r2SCAN meta-GGA gives HfNbIr2 [P4/mmm] (remark: metallic, and in good metals electrons carry most of the heat) a K/G of 2.85, a longitudinal acoustic velocity of 4.69 km/s, a transverse elastic wave velocity v_t of 2.30 km/s, a v_m of 2.58 km/s, a T_Debye of 301 K and a minimum lattice thermal conductivity of 0.80 W m⁻¹ K⁻¹.

r2SCAN+U predicts that FeNb2O6 [P4_2/mnm, #136] (remark: has imaginary modes) has a most negative phonon frequency of -102 1/cm and a maximum phonon frequency of 858 1/cm.

r2SCAN+rVV10 gives C10H20CdN10O10 [P-1, #2] a slope of E_g versus pressure of -67.3 meV/GPa, a calculated derivative of the band gap with respect to ln V of 1.41 eV, a calculated rate of change of the minimum vertical gap with the natural logarithm of volume of 1.36 eV and a bulk modulus B of 20.9 GPa.

r2SCAN+rVV10 predicts that a-Nb0.35Ta0.24Ti0.16Te0.25Ox (remark: a learned potential made the glass) has an ε_∞ of 4.61 and a total static dielectric constant of 24.9.

r2SCAN with spin–orbit coupling gives kesterite Cu2ZnSnSe4 (remark: The undoped crystal's own electrons and holes change the coefficient by 10 μV/K or more up to 10¹⁹ per cm³ at 300 K, up to 10²⁰ at 600 K and up to 10²⁰ at 900 K, and the second set's often at heavier doping and lower temperature too. Those values, of which some even have their sign reversed, hang on the gap, and on giving electrons and holes the same relaxation time. r2SCAN usually makes a gap too narrow. HSE06 gives these bands a gap of 0.75 eV) a S_undoped(300 K) of -94 μV/K, a S_undoped(600 K) of -78 μV/K and a S_undoped(900 K) of -74 μV/K.

AM05 gives BaCaZnP2 [Cmc2_1, #36] a m_h* (harmonic average over directions) of 0.334 mₑ.

HSEsol gives Zr5Sn3 [P6_3/mcm, #193] a unit cell dimension a of 8.426 angstrom and a c-axis lattice parameter of 5.721 angstrom. When Zr5Sn3 (P63/mcm) is measured, a = 8.461 Å (Mn5Si3 type).

r2SCAN meta-GGA gives Mn2FeAl [Fm-3m, #225] (remark: not the ground state) a net magnetization of 2.01 μ_B/atom.